Ga2VO4 (space group Imma, orthorhombic) by r²SCAN+U+rVV10 -> density 5.82 g/cm³, energy above competing phases 43 meV/atom, states at Fermi level 0.05 per eV per atom
indium selenide chloride (InSeCl) (space group P21/c, monoclinic) by r²SCAN+rVV10 -> formation energy -1.0 eV per atom
rhombohedral perovskite lanthanum gallate, self-trapped hole polaron by DFT-r2SCAN -> trapping energy 0.34 eV, level above valence band 1.28 eV, distortion energy 0.94 eV
Co28Al (space group I-43m, cubic) by DFT-r2SCAN (remark: metallic, and in good metals electrons carry most of the heat) -> bulk over shear modulus 3.14, longitudinal sound speed 5.92 km/s, transverse sound speed 2.80 km/s, mean sound speed 3.15 km/s, Debye temperature 423 K, minimum lattice thermal conductivity 1.3 W/(m K)
AgPN2 (space group I-42d, tetragonal), calculated at 600 K by DFT-r2SCAN -> frequency below which heat is carried (50%) 65 cm-1, frequency below which heat is carried (90%) 439 cm-1
Al7Te10 (space group R32, rhombohedral) by DFT-r2SCAN (remark: signs depend on the cell's orientation) -> second-harmonic coefficient (d11) 9.43 pm/V
CaBi (space group P63/mmc, hexagonal) by r²SCAN+rVV10 -> elastic constant (C11) 57.6 GPa, elastic constant (C12) 31.8 GPa, elastic constant (C13) 18.8 GPa, elastic constant (C33) 89.2 GPa, elastic constant (C44) 21.0 GPa
Ni9Sn2Sb (space group P4/mmm, tetragonal) by DFT-r2SCAN -> states at the Fermi level per eV per atom of its element (Ni 3d) 0.34, states at the Fermi level per eV per atom of its element (Sn 5s) 0.003, states at the Fermi level per eV per atom of its element (Sn 5p) 0.15, states at the Fermi level per eV per atom of its element (Sb 5s) 0.006, states at the Fermi level per eV per atom of its element (Sb 5p) 0.27